## Cs3K2VF9 in C2/m
r²SCAN+U results
energy above hull: 22 meV/atom
density: 3.82 g/cm³

## barite-type calcium sulfate
r2SCAN meta-GGA results
energy above hull: 44 meV/atom
cohesive energy: 5.08 eV/atom
density: 3.20 g/cm³
expt.: CaSO4 (Cmcm): cohesive energy = 4.9883 eV per atom (298 K, standard enthalpy of atomisation), density = 2.96 g/cm³ (anhydrous)

## AmO3Zr in No. 62
r2SCAN meta-GGA results
energy above hull: 0.0 meV/atom
cohesive energy: 6.74 eV/atom
density: 9.20 g/cm³
formation energy with spin-orbit coupling: -3.416 eV/atom

## GaH2Na3O9P2 in No. 12
r2SCAN meta-GGA results
energy above hull: 0.0 meV/atom
cohesive energy: 4.70 eV/atom
density: 3.00 g/cm³

## Cu(AsF6)F in Imma
r2SCAN meta-GGA results
energy above hull: 0.0 meV/atom
cohesive energy: 3.56 eV/atom
density: 3.58 g/cm³

## MgMn2O6Sn in No. 146
r²SCAN+U results
energy above hull: 53 meV/atom
density: 5.35 g/cm³
formation energy with spin-orbit coupling: -2.169 eV/atom

## F6S2SnZn3 in No. 164
r2SCAN meta-GGA results
energy above hull: 75 meV/atom
cohesive energy: 3.62 eV/atom
density: 4.52 g/cm³
formation energy with spin-orbit coupling: -2.043 eV/atom

## CaLi3MnN3 in No. 148
r2SCAN meta-GGA results
energy above hull: 0.0 meV/atom
cohesive energy: 3.86 eV/atom
density: 3.04 g/cm³

## RhSbSe4 in No. 12
r²SCAN+rVV10 results
energy above hull: 0.0 meV/atom
cohesive energy: 3.64 eV/atom
density: 6.34 g/cm³
formation energy with spin-orbit coupling: -0.403 eV/atom

## Ag3S8TiY3 in No. 166
r2SCAN meta-GGA results
energy above hull: 65 meV/atom
cohesive energy: 4.77 eV/atom
density: 4.47 g/cm³

## HLaSe in No. 194
r2SCAN meta-GGA results
energy above hull: 0.0 meV/atom
cohesive energy: 4.69 eV/atom
density: 6.11 g/cm³

## At2Cl3Tl5 in No. 12
r²SCAN+rVV10 results
energy above hull: 39 meV/atom
density: 6.96 g/cm³
formation energy with spin-orbit coupling: -0.816 eV/atom